Ti4GaSn (space group P-6m2) by LAK → cell volume V (Z = 1) 106.7 Å³